AlGa$_{6}$Ag$_{3}$ (P-3m1) by r²SCAN -> cell volume V (Z = 1) 171.1 Å³